First-principles data

Within r²SCAN, tetragonal Sr₂Ga₅Al₃ (space group P4̄m2) is found to have an ε_1 at 633 nm of 5.2 and an imaginary permittivity ε″ at 633 nm of 29.
rhombohedral PbNi(SeO₄)₂ (space group R3̄) was studied in HSE, where its calculated smallest direct band-gap energy E_g,dir equals 5.11 eV and its calculated SOC-corrected band gap equals 4.64 eV.
MgTi2Pt2 (space group P4/mbm) was studied in r²SCAN, where its formation energy per atom equals -0.83 eV atom⁻¹.
Sr2Pt3In5 (space group Cmc21) was studied in r²SCAN, where its shear modulus of elasticity equals 26.7 GPa, its Young modulus equals 71.8 GPa, its Poisson's ratio σ equals 0.35, its theoretical density equals 9.60 g/cc, its bulk modulus (K) equals 76.6 GPa and its universal elastic anisotropy index equals 0.26.
tetragonal KNa₂VO₄ (space group I4̄2m) (at p = 7.5 GPa) was studied in r²SCAN, where its softest optical mode frequency at q = 0 (negative if unstable) equals 145.7 1/cm.
rhombohedral NiCo₂RhO₆ (space group R3) was studied in r2SCAN+U, where its product of resistivity and electron mean free path along the least favourable axis equals 107 ×10⁻¹⁶ Ω m² and its transport spin polarisation equals 100 %.
tetragonal LaNiRhGa₂ (space group P4/nmm) was studied in r²SCAN, where its principal EFG component V_zz at the La site equals -2.64 ×10²¹ V/m², its EFG asymmetry parameter η at the La site equals 0.00, its modulus of the lanthanum nuclear quadrupole coupling e²Qq/h equals 13.1 MHz, its highest zero-field quadrupole resonance frequency of the La nuclei equals 2.81 MHz, its principal EFG component V_zz at the Ni site equals -2.06 ×10²¹ V/m² and its EFG asymmetry parameter η at the Ni site equals 0.00.
hexagonal Ti₃Co₂Ir₃ (space group P6̄2m) (uniaxial [0001] strain of -1.2%) was studied in HISS, where its calculated E_gap equals 0.00 eV.
Within r²SCAN, tetragonal Sr₂TcO₄ (space group I4/mmm) is found to have an elastic modulus c11 of 283 GPa, an elastic modulus c12 of 67.6 GPa, an elastic modulus c13 of 78.2 GPa, an elastic modulus c33 of 260 GPa, an elastic modulus c44 of 66.8 GPa and an elastic modulus c66 of 60.9 GPa.
Within r²SCAN, an a-SiO₂/largely crystalline HfO₂ stack with a dipole layer of 50% Ge/50% Ti oxide (remark: a learned potential made the glass) is found to have a threshold voltage shift of -0.120 V, a change in thickness on adding the layer of 2.604 Å and a ΔE per cation vs. crystalline oxide of 0.274 eV.
RhZn2Ga (space group P63/mmc) was studied in r²SCAN, where its absorption cross section per unit volume of a small sphere in water from 400 to 700 nm equals 18 μm²/μm³ and its absorption cross section per unit volume of a small sphere in water from 700 to 1350 nm equals 8.1 μm²/μm³.
tetragonal Zr₅Mn₄In (space group P4/mmm) was studied in r²SCAN, where its Fermi-level DOS projected onto Zr 4d orbitals (per eV per Zr atom) equals 0.78, its Fermi-level DOS projected onto Mn 3d orbitals (per eV per Mn atom) equals 0.40, its Fermi-level DOS projected onto In 5s orbitals (per eV per In atom) equals 0.033 and its Fermi-level DOS projected onto In 5p orbitals (per eV per In atom) equals 0.33.